Formula, Symmetry, Case, Functional, Remark, Result
cubic Zr6Pt7Ga16, Fm-3m, -, r²SCAN, -, E above hull 62 meV atom⁻¹; cohesive energy (E_coh) 4.84 eV per atom; total DOS at the Fermi energy 0.30 per eV per atom; unrenormalised electronic heat capacity coefficient 20.3 mJ/(mol K²); density 10.46 g/cm³; ΔHf (incl. SOC) -0.722 eV per atom
cubic MgHfIr2, Fm-3m, -, PBEsol, -, lowest zone-centre optic mode frequency (negative when imaginary) 156.4 cm^-1; directionally averaged linear coefficient of thermal expansion (CTE) at room temperature 7.230 ppm/K; Gruneisen gamma at room temperature 1.816; Cp at room temperature 94.44 J/(mol K); entropy at 298.15 K 130.64 J/(mol K)
"a-Ti–Ta–O (26.9 at.% Ti, 5.5 at.% Ta and 67.6 at.% O)", -, -, r2SCAN+rVV10, a learned potential made the glass, vibrational entropy at room temperature 2.10 k_B per atom; E_ZPE 74.3 meV atom⁻¹
tetragonal Lu4SiSe3, I4/mmm, -, r²SCAN, -, E above hull 0.0 meV atom⁻¹; cohesive energy (E_coh) 5.35 eV per atom; total DOS at the Fermi energy 0.30 per eV per atom; unrenormalised electronic heat capacity coefficient 5.60 mJ/(mol K²); density 8.93 g/cm³
monoclinic Mg8Pd2Pt, C2/m, -, r²SCAN, -, E above hull 34 meV atom⁻¹; cohesive energy (E_coh) 3.00 eV per atom; total DOS at the Fermi energy 0.32 per eV per atom; unrenormalised electronic heat capacity coefficient 8.2 mJ/(mol K²); density 4.92 g/cm³; ΔHf (incl. SOC) -0.481 eV per atom
orthorhombic YV5Co3, Pmm2, -, "PET-OMat, harmonic, at constant volume, on a structure that the potential relaxed and DFT didn't", -, MLIP harmonic CV(298 K) 207.0 J/(mol K)
FeB-type TiSi, Pnma, -0.8% biaxial strain in the (100) plane, PBEsol+DMFT, -, electronic specific heat coefficient Cel/T 1.392 mJ/(mol K²)
orthorhombic NdTiBi3, Pbcm, -, "PET-OMat, by thermodynamic integration", -, melting point predicted by a universal machine-learning interatomic potential 931 K; uMLIP-predicted latent heat of melting 59.5 kJ/mol; solid-to-liquid volume change predicted by a foundation-model potential 4.5 %
orthorhombic Cs2MnP2O7, Pnma, -, r2SCAN+U, -, Cv(50 K) 72 J/(mol K); Cv(100 K) 120 J/(mol K); Cv(200 K) 178 J/(mol K); Cv(298 K) 212 J/(mol K); Cv(600 K) 264 J/(mol K); Cv(1000 K) 284 J/(mol K)
rhombohedral ZnO3H4, R3, -, "a learned potential, harmonic, on a structure that the potential relaxed and DFT didn't", -, "ω_upper/ω_lower of the lowest phonon gap (MLIP, 1 if none) 1.05; ZPE (MLIP) 192.1 meV atom⁻¹; MLIP vibrational entropy S_vib at 298 K 120.0 J/(mol K)"
trigonal TiAlSi, P3_212, -, PBEsol+DMFT, -, electronic specific heat coefficient Cel/T 5.313 mJ/(mol K²)
orthorhombic Sr4Fe4O11, Cmmm, -, r2SCAN+U, -, Cv(50 K) 61 J/(mol K); Cv(100 K) 175 J/(mol K); Cv(200 K) 321 J/(mol K); Cv(298 K) 388 J/(mol K); Cv(600 K) 448 J/(mol K); Cv(1000 K) 464 J/(mol K)